Calculated properties

| compound | space group | method | result |
|---|---|---|---|
| trigonal ZnNiBaF₆ | P312, #149 | DFT-HSE06 | volume of the unit cell (9 atoms) 139.5 Å³; volume per atom 15.50 Å³ |
| tetragonal Ga₂S₂Te | I4₁md, #109 | DFT-r2SCAN | volume of the unit cell (Z = 4) 521.2 Å³ |
| tetragonal ZrHfN₂ | P4/nmm, #129 | PET-MAD-S 1.6 (machine-learned potential) | volume of the unit cell 95.23 Å³; number of atoms in the cell 8 |
| trigonal K₂SnF₆ (potassium hexafluorostannate(IV)) | P-31m, #162 | PET-OMat-S+D3(BJ) (machine-learned potential) | volume of the unit cell 162.9 Å³; number of atoms in the cell 9; volume per atom 18.10 Å³ |
| Zr4ReGa3 | I4/mcm | DFT-PBE | volume of the unit cell (Z = 4) 595.5 Å³ |
| cubic NpTe (neptunium monotelluride) | Pm-3m, #221 | PET-OMat-S (machine-learned potential) | volume of the unit cell 54.11 Å³; number of formula units Z 1 |
| hexagonal Ag₂B | P6₃/mmc, #194 | DFT-PBEsol | volume of the unit cell (Z = 2) 82.30 Å³ |
| triclinic Ti₃GaO₈ | P-1, #2 | r²SCAN+U | volume of the unit cell 248.2 Å³; number of atoms in the cell 24; volume per atom 10.34 Å³ |
| SrCuSF | P4/nmm | DFT-HSE06 | volume of the unit cell (8 atoms) 136.2 Å³; volume per atom 17.02 Å³ |
| monoclinic Zn₆Hg₂SeSTe₆ | Cm, #8 | DFT-PBEsol | volume of the unit cell 886.1 Å³; number of formula units Z 2 |
| tetragonal AlInP₂ | I-42d, #122 | DFT-HSE06 | volume of the unit cell 365.9 Å³; number of formula units Z 4 |
| trigonal Ta₂SrBa₃O₉ | P-3m1, #164 | PW91 | volume of the unit cell 240.0 Å³; number of formula units Z 1 |
| monoclinic Be₇Zn₇AgTlS₁₆ | Cm, #8 | r²SCANh | volume of the unit cell (Z = 2) 1144 Å³ |
| trigonal NbTa₂C₃ | P3, #143 | DFT-PBEsol | volume of the unit cell (12 atoms) 143.2 Å³ |
| tetragonal Al₁₅AuMn₄La₅ | I4mm, #107 | DFT-PBE | volume of the unit cell 1040 Å³; number of formula units Z 2; volume per atom 20.81 Å³ |
| hexagonal Rh₃W | P6₃/mmc, #194 | r²SCAN+rVV10 | volume of the unit cell 111.4 Å³; number of formula units Z 2 |